Computed values

AuBaGaSe3 (space group C2221) by r2SCAN -> unit cell volume 679.9 Å³, number of formula units Z 4
Be2MgS4Zn (space group P-42m) by LDA -> unit cell volume 134.7 Å³, number of formula units Z 1
As2Se6Zn3 (space group I-43m) by r2SCAN -> unit cell volume (Z = 4) 1196 Å³
PaRhZn (space group P63/mmc) by r2SCAN -> unit cell volume 109.8 Å³, number of atoms in the cell 6
BaCuPd2F8 (space group P-1) by r2SCAN+U -> unit cell volume (Z = 1) 178.9 Å³
CuInSn (space group P3m1) by PBE -> unit cell volume (3 atoms) 66.27 Å³
BaO5Ru2 (space group Cmmm) by r2SCAN -> unit cell volume (Z = 2) 197.9 Å³, volume per atom 12.37 Å³
Mg5Zn2O7 (space group C2/m) by MACE-MPA-0+D3(BJ) (machine-learned potential) -> unit cell volume (Z = 2) 266.2 Å³, volume per atom 9.507 Å³
AgF6InNi (space group P-31c) by r2SCAN+U -> unit cell volume (18 atoms) 260.6 Å³
As2LaLi3 (space group P-3m1) by PBE -> unit cell volume (Z = 1) 115.9 Å³
Fe3GeMn6Si2 (space group P-3m1) by PBEsol -> unit cell volume 129.2 Å³, number of formula units Z 1, volume per atom 10.77 Å³
Al2BaO4 (space group Cm) by PBEsol -> unit cell volume 219.7 Å³, number of formula units Z 2
IrO2 (space group Pa-3) by PBEsol -> unit cell volume 115.0 Å³, number of atoms in the cell 12
BeCa2P2 (space group Ibam) by r2SCAN+rVV10 -> unit cell volume 399.0 Å³, number of atoms in the cell 20
Cr2VW (space group P-3m1) by r2SCAN -> unit cell volume (72 atoms) 1002 Å³
GaIn3Sb4 (space group P-4m2) by r2SCAN -> unit cell volume 268.9 Å³, number of formula units Z 1, volume per atom 33.62 Å³
cubic Laves phase LaAl2 (space group Fd-3m) by RPBE -> unit cell volume 553.9 Å³, number of formula units Z 8
AuIn3Zr2 (space group R-3m) by HSE06 -> unit cell volume (hexagonal axes, 18 atoms) 379.6 Å³
MgO4SiZn (space group Cmc21) by HSE06 -> unit cell volume (Z = 4) 246.8 Å³, volume per atom 8.815 Å³
Hg3S4Te2Zn3 (space group Cm) by r2SCAN -> unit cell volume 615.7 Å³, number of atoms in the cell 24
As2BGa (space group P-4m2) by PBEsol -> unit cell volume (Z = 1) 71.33 Å³, volume per atom 17.83 Å³
Pb2PuTe6Tl3 (space group C2/m) by r2SCAN+rVV10 -> unit cell volume (24 atoms) 826.6 Å³
AlIn3Se4 (space group Pm-3m) by HSE06 -> unit cell volume (8 atoms) 191.4 Å³, volume per atom 23.93 Å³
WMo3Se8 (space group Imm2) by GFN1-xTB (tight binding) -> unit cell volume 473.6 Å³, number of atoms in the cell 24
CoTi2O5 (space group Cmcm) by PBEsol -> unit cell volume (32 atoms) 357.1 Å³
O6V2Zn (space group C2) by r2SCAN+U -> unit cell volume 396.2 Å³, number of formula units Z 2
TaTi5 (space group P-62m) by EAM (force field) -> unit cell volume (6 atoms) 106.6 Å³
CoFeMn2 (space group P4/nmm) by r2SCAN -> unit cell volume 98.56 Å³, number of atoms in the cell 8
N6ThY8 (space group R-3) by r2SCAN -> unit cell volume (hexagonal axes) 849.6 Å³, number of atoms in the cell 45
Al3AuTi4 (space group P4/mmm) by SevenNet-l3i5 (machine-learned potential) -> unit cell volume (8 atoms) 131.2 Å³
rock-salt InN (space group Fm-3m) by PBE+D3 -> unit cell volume 101.7 Å³, number of atoms in the cell 8
Pd2SiGeSe6 (space group Cm) by vdW-DF-cx -> unit cell volume (20 atoms) 482.0 Å³, volume per atom 24.10 Å³